Simulation summary

When Rb2PaTaO6 [P4mm] is calculated with r2SCAN, the effective mass of electrons is 25.00 m_0.
We ran PBEsol on monoclinic In2B2O4SeS [No. 8] (remark: doubtful) and found that its effective mass of electrons is 0.34 m_0.
When tetragonal C9H8N4 [No. 86] is calculated with r²SCAN+rVV10, the effective mass of electrons is 2.20 m_0.
When orthorhombic ZnF2 [No. 64] is calculated with r²SCAN+rVV10, the effective mass of electrons is 0.50 m_0.
When trigonal (NH4)2TiF6 [No. 164] is calculated with r²SCAN+rVV10, the effective mass of electrons is 34.00 m_0.
When tetragonal LaAcO2Te [No. 107] is calculated with r2SCAN, the effective mass of electrons is 0.67 m_0.
We ran r2SCAN on monoclinic Ag6Cl5F [No. 12] and found that its effective mass of electrons is 0.31 m_0.
When trigonal RbPbTmCl6 [No. 149] is calculated with r²SCAN+rVV10, the effective mass of electrons is 2.60 m_0.
When rhombohedral BeZn4Se5 [No. 160] is calculated with r2SCAN, the effective mass of electrons is 0.15 m_0.
When tetragonal Ca2AlRuO6 [No. 123] is calculated with r2SCAN, the effective mass of electrons is 1.90 m_0.
When triclinic Cu2InAlSe3S [No. 1] is calculated with r2SCAN, the effective mass of electrons is 0.14 m_0.
We ran r2SCAN on rhombohedral Rb2InBiI6 [No. 146] and found that its effective mass of electrons is 0.27 m_0.
When tetragonal NaLiAl2Te4 [No. 82] is calculated with r²SCAN+D3(BJ), the effective mass of electrons is 0.48 m_0.
We ran PBEsol on hexagonal Cs2Zn2AsP [No. 187] (1 + 1 superlattice) and found that its effective mass of electrons is 0.33 m_0.
When orthorhombic ScAlTa2O8 [No. 44] is calculated with PBEsol, the effective mass of electrons is 0.87 m_0.
When C16H8F6O6S2 [P-1] is calculated with r²SCAN+rVV10 (remark: doubtful), the effective mass of electrons is 3.32 m_0.